DFT results

PBEsol gives cubic Rh2Sb (space group Fm-3m) a unit cell volume (12 atoms) of 213.4 Å³. PBEsol predicts that tetragonal Sc2O (space group I41/amd) has a unit cell volume of 181.4 Å³ and a number of formula units Z of 4. LDA gives tetragonal CsZnAs (space group P4/nmm) a unit cell volume of 154.1 Å³, a number of atoms in the cell of 6 and a volume per atom of 25.69 Å³. PBE predicts that Al3GaN4 (space group Pm-3m) has a unit cell volume of 70.23 Å³, a number of formula units Z of 1 and a volume per atom of 8.778 Å³.